Calculated properties

With r2SCAN+rVV10, we obtain for Ag2Rb2SiS4 (space group No. 15) a unit cell volume (36 atoms) of 910.8 Å³.
With r2SCAN-L, we obtain for rock-salt ScP a unit cell volume (8 atoms) of 149.2 Å³.
With r2SCAN+rVV10, we obtain for Li9Na2CsSi12O30 (space group No. 2) a unit cell volume (Z = 1) of 701.5 Å³.
Calculations on Ga4NiTi5 (space group No. 123) with MACE-MPA-0 (machine-learned potential) yield a unit cell volume of 152.0 Å³ and a number of atoms in the cell of 10.
Calculations on Cu2LuDyO4 (space group No. 164) with optB86b-vdW yield a unit cell volume (8 atoms) of 120.0 Å³.
With DFT (PBEsol), we obtain for LaSb5O12 (space group No. 166) a unit cell volume (hexagonal axes, Z = 3) of 761.6 Å³ and a volume per atom of 14.10 Å³.
With PET-OMAD-S (machine-learned potential), we obtain for TiZr2TaSi8 (space group No. 38) a unit cell volume (24 atoms) of 366.0 Å³ and a volume per atom of 15.25 Å³.
With r2SCAN+rVV10, we obtain for Zn3Sn3P4 (space group P-4m2) a unit cell volume of 1754 Å³ and a number of atoms in the cell of 80.
Calculations on CaPtCuAl5 (space group Imm2) with DFT (r2SCAN) yield a unit cell volume (16 atoms) of 283.0 Å³.
With EAM (force field), we obtain for Pt4Fe (space group No. 12) a unit cell volume (Z = 2) of 141.6 Å³.
Calculations on AlPdMg2 (space group No. 194) with DFT (PBEsol) yield a unit cell volume of 142.5 Å³ and a number of atoms in the cell of 8.
Calculations on NaCl-type LaTe with DFT (PBE) yield a unit cell volume of 273.0 Å³ and a number of formula units Z of 4.
With PET-MAD-S 1.6 (machine-learned potential), we obtain for CaTi2N3 (space group Immm) a unit cell volume of 141.5 Å³ and a number of atoms in the cell of 12.
With PBE+D3, we obtain for AuIn (space group P4/mmm) a unit cell volume of 41.54 Å³ and a number of atoms in the cell of 2.
Calculations on Hf2SnC MAX phase (space group P63/mmc) with r2SCAN+rVV10 yield a unit cell volume of 137.2 Å³ and a number of atoms in the cell of 8.
Calculations on PdIrMn6 (space group No. 187) with DFT (PBE) (remark: doubtful) yield a unit cell volume of 94.59 Å³ and a number of atoms in the cell of 8.
Calculations on Co2Ge3TaO12 (space group No. 35) with r2SCAN+U yield a unit cell volume of 345.2 Å³, a number of formula units Z of 2 and a volume per atom of 9.590 Å³.
Calculations on NbN (space group No. 186) with PET-OMAD-S (machine-learned potential) yield a unit cell volume (Z = 2) of 51.31 Å³.
With DFT (r2SCAN), we obtain for Pt3Rh2V3 (space group No. 71) a unit cell volume (Z = 2) of 226.7 Å³.
With PET-MAD-S 1.6 (machine-learned potential), we obtain for Pd3Ge (space group No. 59) a unit cell volume (Z = 2) of 118.3 Å³.
With r2SCAN+U+rVV10, we obtain for CoInTeO5 (space group P21/m) a unit cell volume of 202.7 Å³ and a number of atoms in the cell of 16.
Calculations on NaMgCd3P3 (space group R-3m) with DFT (r2SCAN) yield a unit cell volume (hexagonal axes, Z = 6) of 1076 Å³ and a volume per atom of 22.41 Å³.
With DFT (r2SCAN), we obtain for GaRhBa (space group No. 198) a unit cell volume (12 atoms) of 313.2 Å³.
Calculations on SrRbCl3 (space group No. 148) with r2SCAN+rVV10 yield a unit cell volume (hexagonal axes, Z = 6) of 1058 Å³.
Calculations on NiK2As2 (space group No. 63) with DFT (PBE) yield a unit cell volume (Z = 4) of 566.8 Å³.
With DFT (r2SCAN), we obtain for V5Ge3C (space group No. 193) a unit cell volume (Z = 2) of 228.6 Å³.
Calculations on CsZnBr3 (space group C2/m) with DFT (LDA) (remark: doubtful: it relaxed to a cell whose proportions differ from the given one's by over 8%) yield a unit cell volume (Z = 4) of 623.5 Å³ and a volume per atom of 31.17 Å³.
With DFT (r2SCAN), we obtain for Ba2C12HF (space group No. 156) a unit cell volume (Z = 1) of 196.0 Å³.
With DFT (PBEsol), we obtain for Ca2BaPAs (space group No. 99) a unit cell volume of 175.6 Å³, a number of formula units Z of 1 and a volume per atom of 35.12 Å³.
Calculations on FeNbV2 (space group No. 123) with DFT (r2SCAN) (remark: doubtful) yield a unit cell volume (4 atoms) of 57.18 Å³ and a volume per atom of 14.30 Å³.
With hybrid DFT (HSE06), we obtain for HgCdS2 (space group No. 160) a unit cell volume (hexagonal axes) of 308.7 Å³ and a number of formula units Z of 3.
With hybrid DFT (HSE06), we obtain for Rb2SnGeSbBi (space group No. 8) a unit cell volume (24 atoms) of 904.7 Å³.